Computed values

Ta6NbPt (Amm2) was studied in r2SCAN, where its electrons per atom (filled shells, Ta 5d) equals 4.0, its band centre from the Fermi level (filled shells, Ta 5d) equals -1.96 eV, its electrons per atom (filled shells, Nb 4d) equals 4.3, its band centre from the Fermi level (filled shells, Nb 4d) equals -2.05 eV, its electrons per atom (filled shells, Pt 5d) equals 8.7 and its band centre from the Fermi level (filled shells, Pt 5d) equals -4.48 eV.

Within r2SCAN, Au3Sb2 (Ibam) is found to have an electrons per atom (filled shells, Au 5d) of 9.7, a band centre from the Fermi level (filled shells, Au 5d) of -4.81 eV, an electrons per atom (filled shells, Sb 5s) of 1.8, a band centre from the Fermi level (filled shells, Sb 5s) of -9.43 eV, an electrons per atom (filled shells, Sb 5p) of 3.4 and a band centre from the Fermi level (filled shells, Sb 5p) of -3.62 eV.

AlAsS3 (C2/m) was studied in r²SCAN+rVV10, where its electrons per atom (filled shells, Al 3p) equals 1.7, its electrons per atom (filled shells, As 4s) equals 1.8, its band centre from the valence band top (filled shells, As 4s) equals -10.45 eV, its electrons per atom (filled shells, As 4p) equals 2.8, its electrons per atom (filled shells, S 3p) equals 4.5 and its band centre from the valence band top (filled shells, S 3p) equals -2.60 eV.

IrFePuU (F-43m) was studied in r2SCAN, where its electrons per atom (filled shells, U 6d) equals 3.0, its band centre from the Fermi level (filled shells, U 6d) equals -2.90 eV, its electrons per atom (filled shells, U 5f) equals 2.9, its band centre from the Fermi level (filled shells, U 5f) equals -1.35 eV, its electrons per atom (filled shells, Pu 6d) equals 2.8 and its band centre from the Fermi level (filled shells, Pu 6d) equals -2.66 eV.